Calculations on trigonal ZrTiSnC (#164) with r2SCAN yield a mean imaginary part of the interband dielectric function from 800 to 2500 nm of 26.
With r2SCAN, we obtain for rhombohedral MgNi6Al8 (#148) a mean imaginary part of the interband dielectric function from 800 to 2500 nm of 19.
With r2SCAN, we obtain for Sc4RuRh2Sn (R-3m) a mean imaginary part of the interband dielectric function from 800 to 2500 nm of 42.
With r2SCAN, we obtain for orthorhombic Pd3Cu5 (#65) a mean imaginary part of the interband dielectric function from 800 to 2500 nm of 20.
Calculations on tetragonal Er2Mg3Ru (#123) with r2SCAN yield a mean imaginary part of the interband dielectric function from 800 to 2500 nm of 34.
Calculations on HfZrBiSb (P-3m1) with r2SCAN+rVV10 yield a mean imaginary part of the interband dielectric function from 800 to 2500 nm of 33.
With r2SCAN, we obtain for tetragonal YZr2Si2 (#127) a mean imaginary part of the interband dielectric function from 800 to 2500 nm of 30.
With r2SCAN, we obtain for Rh2TiGa (I4/mmm) a mean imaginary part of the interband dielectric function from 800 to 2500 nm of 15.
With r2SCAN, we obtain for RhPt8Al2 (C2/m) a mean imaginary part of the interband dielectric function from 800 to 2500 nm of 75.
Calculations on monoclinic Ag2Au4Ga (#12) with r2SCAN yield a mean imaginary part of the interband dielectric function from 800 to 2500 nm of 49.
With r2SCAN, we obtain for hexagonal SrLa2Rh (#194) a mean imaginary part of the interband dielectric function from 800 to 2500 nm of 30.
With r2SCAN, we obtain for tetragonal Sc5Ru4Sn (#123) a mean imaginary part of the interband dielectric function from 800 to 2500 nm of 29.
With r2SCAN+rVV10, we obtain for monoclinic La4PTe2Se (#10) a mean imaginary part of the interband dielectric function from 800 to 2500 nm of 16.
With r2SCAN, we obtain for rhombohedral Sc4OsCu2Ga (#166) a mean imaginary part of the interband dielectric function from 800 to 2500 nm of 32.
With r2SCAN, we obtain for tetragonal CaGaAl (#129) a mean imaginary part of the interband dielectric function from 800 to 2500 nm of 13.
Calculations on MgPd7Si2 (I4/mmm) with r2SCAN yield a mean imaginary part of the interband dielectric function from 800 to 2500 nm of 45.